Computed values

CaIrSn (space group No. 129), at a pressure of 4.5 GPa; r²SCAN; average volume per atom 21.9 Å^3/atom
Ni2Fe3Ti(PO4)6 (space group No. 146); r2SCAN+U; nickel 3d density of states at the Fermi energy per eV per nickel atom 0.070; iron 3d density of states at the Fermi energy per eV per iron atom 0.24; titanium 3d density of states at the Fermi energy per eV per titanium atom 0.013; phosphorus 3p density of states at the Fermi energy per eV per phosphorus atom 0.004; oxygen 2p density of states at the Fermi energy per eV per oxygen atom 0.34
Ca2PtIn8 (space group No. 123); r²SCAN; shear modulus μ 27.2 GPa; Young's modulus 69.9 GPa; Poisson's ratio (μ) 0.29; volumetric mass density 7.39 g cm⁻³; B 54.3 GPa; universal anisotropy index (5G_V/GR + KV/KR − 6) 0.08
a-C–H (70 at.% C and 30 at.% H, ρ = 2.425 g/cm³); r2SCAN+rVV10 (remark: a learned potential made the glass; the glass is under strong stress); harmonic heat capacity at 500 K 1.46 J/(g K); harmonic heat capacity at 600 K 1.69 J/(g K)
hollandite-type manganese(IV) oxide(110) surface, thickness t = 13.7 Å; GGA-PBEsol (remark: not the ground state); net magnetization 1.00 Bohr magnetons per atom
Te2SO7 (space group No. 31), Cl_O defect, on the 2a site, fractional coordinates 0, 0.71, 0.33; r2SCAN+rVV10 with HSE06 band edges (remark: The perfect crystal gains by a distortion that a defect or a carrier set off in another calculation, so it is probably unstable at 0 K, and these numbers are for the undistorted form); trap level Et − Ev (+1/-1) 2.78 eV; trap depth Ec − Et (+1/-1) 1.67 eV
double perovskite barium indium niobate; HSE; calculated E_gap 5.12 eV
3R-copper(I) gallium oxide; a fit to the RPA's screening (on r2SCAN's bands); range-separation parameter μ 1.41 Å⁻¹
Ca2(SO3)(SO4) (space group P-1), holes; r2SCAN + SOC (remark: The holes are so heavy that they may hop rather than move in bands, which the calculation assumes); maximum power factor divided by relaxation time at 300 K 5.4 ×10¹⁰ W/(m K² s); maximum power factor divided by relaxation time at 600 K 5.9 ×10¹⁰ W/(m K² s); maximum power factor divided by relaxation time at 900 K 5.7 ×10¹⁰ W/(m K² s)
KLaFe2O6 (space group No. 123), neutral Vac_La defect, 40-atom supercell; PBEsol+DMFT; maximum dynamically screened moment of a d shell in the paramagnetic state 3.450 Bohr magnetons; maximum equal-time d-shell moment 3.656 Bohr magnetons
Cd2ZnTe2Se (space group No. 36); r2SCAN+rVV10; Cd 4d electron count per atom (filled states) 10; mean energy of the filled cadmium 4d states measured from the valence band edge -8.29 eV; Zn 3d electron count per atom (filled states) 10; mean energy of the filled zinc 3d states measured from the valence band edge -6.68 eV; Te 5s electron count per atom (filled states) 1.9; mean energy of the filled tellurium 5s states measured from the valence band edge -10.81 eV
Rb4Ba2SnP4 (space group Cc); r2SCAN+rVV10; electron band mass 0.31 m₀
Tl5Hg2I4Br5 (space group I4/mcm); r2SCAN+rVV10; one-dimensional rms displacement of Tl atoms at 0 K 0.050 Å; one-dimensional rms displacement of Hg atoms at 0 K 0.048 Å; one-dimensional rms displacement of I atoms at 0 K 0.052 Å; one-dimensional rms displacement of Br atoms at 0 K 0.054 Å
BiSn2Te4 (space group No. 43), Sn-119 Moessbauer spectrometry; r2SCAN+rVV10; Sn isomer shift δ (vs. CaSnO3 or SnO2) 3.15 mm/s; quadrupole splitting ΔEQ of Sn -0.13 mm/s; principal EFG component Vzz at the Sn site 1.43 ×10²¹ V/m²; Sn-site field-gradient asymmetry parameter 0.77
LiMg3Zr4N8 (space group P-4m2); r²SCAN; shear modulus μ 118 GPa; Young's modulus 292 GPa
FeTe4 (space group C2/m); r2SCAN+rVV10; average volume per atom 28.1 Å^3/atom
Y3O3Se (space group No. 148); r²SCAN; m*_DOS (electrons) 0.67 m₀; Nc at 300 K 1.4e+19 cm^-3; spacing of the two lowest CBs 0.18 eV; valence-band hole effective mass 3.4 m₀; mh* (DOS) 10 m₀; valence band effective density of states Nv at 300 K 8.1e+20 cm^-3
Na2PtCuAl4Ge2 (space group No. 129); r²SCAN; shear modulus μ 33 GPa; Young's modulus 83 GPa
PrHg(110)/GeSb2Te4(0001); r2SCAN+rVV10 (remark: this method failed a lab check: work of separation); work of interfacial separation 1.41 J/m²
Nb4CoNi (space group No. 124); r²SCAN; interband ε2 at 3 eV 20; interband ε2 at 5 eV 12
LaBiO3 (space group No. 148); HSE; calculated E_gap 4.37 eV
Ca2TiO4 (space group No. 62), F_O defect, Wyckoff position 8d at (0.16, 0.54, 0.28), chemical potential limit that minimizes the defect formation energy; r2SCAN with HSE06 band edges; formation energy at the VBM for charge state +1 -3.18 eV; formation energy at the VBM for charge state 0 1.33 eV; formation energy at the VBM for charge state -1 6.64 eV
MnSb2O6 (manganese(II) antimonate) (space group No. 162); r2SCAN+U; constant-volume specific heat capacity at 298 K 0.418 J/(g K)
Ca2MgZn (space group No. 63); r²SCAN; electronic density of states at the Fermi level N(EF) 0.71 per eV per atom
Cs2EuF6 (space group No. 164); r²SCAN; effective mass of electrons in the (001) plane 32 m₀
MnPd7Ge2 (space group No. 139); r²SCAN; net magnetization 0.00 Bohr magnetons per atom
Ga3In2As4Sb (space group R3m); GGA-PBEsol; elastic modulus C44 26.72 GPa; Voigt-Reuss-Hill Poisson ratio ν_VRH 0.287; empirically estimated Vickers hardness 4.305 GPa; polycrystalline longitudinal elastic wave velocity vl 4.169 km s⁻¹; transverse acoustic velocity vT in polycrystalline form 2.280 km s⁻¹; elastic-constant Debye temperature TD 255.3 K
wurtzite aluminium nitride, Be_Al–Ca_Al pair; HSE (remark: the host may rearrange around Be_Al–Ca_Al(+1)); trap level Et − Ev (+1/0) 0.66 eV; donor ionization energy (+1/0) 4.93 eV
B2AsN (space group P-4m2), at 4 GPa; PET-OMat-S (machine-learned potential); average volume per atom 9.5 Å^3/atom
Ba2LuWO6 (space group R-3m); r2SCAN+U; valence-band separation Ev1 − Ev2 within the VBM spin channel 2.46 eV
B4N3P (space group No. 38); vdW-DF2; Hill shear modulus 229.4 GPa; Hill Young's modulus EH 527.2 GPa; Voigt-Reuss-Hill Poisson ratio ν_VRH 0.149; empirically estimated Vickers hardness 34.64 GPa; polycrystalline longitudinal elastic wave velocity vl 13.29 km s⁻¹
Mg2Ta2O7 (space group No. 12), -1.5% strain along the [100] axis, no transverse cell relaxation; HSE06+BSE; binding energy of the first direct exciton 1.119 eV; excitation energy of the lowest-lying bright excitonic state 4.394 eV; strong-absorption edge at α = 10 × 10⁴ cm⁻¹ 4.530 eV; optical reflectivity at a wavelength of 589 nm 10.84 %; RI at 589 nm 1.982